Simulation summary

crystal & space group & case & method & result \\
\hline
BaIn4 & I4/mmm, #139 & (001) surface, top layer a half-occupied layer of Ba, then In & r²SCAN & vertical relaxation of surface barium (negative towards the centre of the slab) -0.48 Å \\
BaNi2Si2 & Cmcm, #63 & (111) surface, top layer Si, then Ni & r²SCAN & vertical relaxation of surface silicon (negative towards the centre of the slab) -0.06 Å \\
lanthanum oxysulphate & C2/c, #15 & (001) surface, top layer La, then O & r²SCAN & vertical relaxation of surface lanthanum (negative towards the centre of the slab) -0.25 Å \\
Zn5Al3 & Cmmm, #65 & (221) surface, top layer Zn5Al3, then Zn5Al3 & r²SCAN & vertical relaxation of surface aluminum (negative towards the centre of the slab) -0.03 Å; vertical relaxation of surface zinc (negative towards the centre of the slab) -0.01 Å \\